Simulation summary

In experiments on CuGaO2 (R-3m), the standard entropy is 83.3 J/(mol K) (298 K). Calculations on delafossite copper(I) gallium oxide (CuGaO2) (space group R-3m, no. 166) with PET-OMAD-S (machine-learned potential) yield an entropy (298.15 K) of 85.76 J/(mol K).

With DFT (r2SCAN), we obtain for La5Pt4AuAl15 (space group I4mm, no. 107) a convex hull distance ΔE_hull of 0.0 meV per atom, an E_coh per atom of 4.87 eV atom⁻¹, a density of states at the Fermi level of 0.44 per eV per atom, an unrenormalized Sommerfeld coefficient γ0 of 25.8 mJ/(mol K²), a mass density of 6.73 g/cm³ and a formation energy with SOC of -0.883 eV atom⁻¹.

Calculations on gadolinium(III) sulfide (Gd2S3) (space group Pnma, no. 62) with DFT (r2SCAN) yield a phonon entropy Sph(50 K) of 17.0 J/(mol K), a phonon entropy Sph(100 K) of 53.5 J/(mol K), a phonon entropy Sph(200 K) of 117.0 J/(mol K), a phonon entropy Sph(298 K) of 162.0 J/(mol K), a phonon entropy Sph(600 K) of 245.5 J/(mol K) and a phonon entropy Sph(1000 K) of 308.5 J/(mol K).

With DFT (r2SCAN), we obtain for CaBe2P2 (space group P-3m1, no. 164) an entropy (298.15 K) of 92.85 J/(mol K).

Calculations on GeTeSe glass (atomic ratio Ge:Te:Se = 26:39:35) with r²SCAN+rVV10 (remark: a learned potential made the glass) yield a vibrational entropy at 300 K of 5.32 k_B per atom and a zero-point energy of 23.9 meV per atom.

With r²SCAN+rVV10, harmonic, at constant volume, we obtain for Hf10CuGa2Sb5 (space group Cm) (element: Sb) a r2SCAN harmonic phonon heat capacity at 298 K of 432 J/(mol K).

Calculations on ZrWV2 (space group Fm-3m, no. 225) with PBEsol+DMFT yield an electronic specific heat coefficient of 21.984 mJ/(mol K²).

Calculations on K3Ce2HfSe6 (space group C2/m) with r²SCAN+rVV10 yield a convex hull distance ΔE_hull of 43 meV per atom, an E_coh per atom of 4.68 eV atom⁻¹, a density of states at the Fermi level of 0.49 per eV per atom, an unrenormalized Sommerfeld coefficient γ0 of 13.8 mJ/(mol K²), a mass density of 5.02 g/cm³ and a formation energy with SOC of -1.813 eV atom⁻¹.

Calculations on niobium(II) sulfide (NbS) (space group P-6m2, no. 187) with DFT (PBEsol) yield a directionally averaged linear coefficient of thermal expansion (CTE) at 300 K of 7.501 ppm/K, an average Grüneisen parameter at 300 K of 1.815, a heat capacity at constant pressure (300 K) of 45.02 J/(mol K) and an entropy (298.15 K) of 48.06 J/(mol K).

Calculations on Mg2VN3 (space group Cmc2_1, no. 36) with DFT (r2SCAN) yield a constant-volume heat capacity at 50 K of 7.8 J/(mol K), a constant-volume heat capacity at 100 K of 31.2 J/(mol K), a constant-volume heat capacity at 200 K of 76.2 J/(mol K), a constant-volume heat capacity at 298 K of 103.8 J/(mol K), a constant-volume heat capacity at 600 K of 134.4 J/(mol K) and a constant-volume heat capacity at 1000 K of 144.0 J/(mol K).

Calculations on CoMnFeS4 (space group P4_122, no. 91) with DFT (r2SCAN) yield a convex hull distance ΔE_hull of 60 meV per atom, an E_coh per atom of 4.14 eV atom⁻¹, a density of states at the Fermi level of 0.55 per eV per atom, an unrenormalized Sommerfeld coefficient γ0 of 9.03 mJ/(mol K²) and a mass density of 4.14 g/cm³.

Calculations on Li3Ti2O5 (space group C2/m, no. 12) with harmonic phonons (r²SCAN+U, with PBEsol+U's Born charges) yield a ratio of upper to lower edge of the lowest phonon band gap (r2SCAN+U, 1 if no gap) of 1, an E_ZPE (r²SCAN+U) of 72.0 meV per atom, a phonon entropy at 298 K calculated with r²SCAN+U of 151 J/(mol K), a harmonic isochoric heat capacity at 298 K from r2SCAN with a Hubbard U correction of 186 J/(mol K) and a harmonic volumetric heat capacity at 298 K (r2SCAN+U) of 3.52 MJ/(m³·K).